Calculated properties

We ran r²SCAN with independent particles and HSE06's gap, at long wavelengths on Mg3MoO6 (space group R3, rhombohedral) (gap: HSE06, wavelength: 589, thickness: 500) and found that its long-wave refractive index by independent particles is 2.12 and its long-wave birefringence by independent particles is 0.031.